Simulation summary

We ran r2SCAN+rVV10 on gallium sesquisulfide (Ga2S3) (space group P-3m1) and found that its conventional cell volume is 95.70 Å³ and its number of formula units Z is 1.
We ran r²SCAN on Tc3Ni (space group Pm-3m) and found that its conventional cell volume (Z = 1) is 52.81 Å³ and its volume per atom is 13.20 Å³.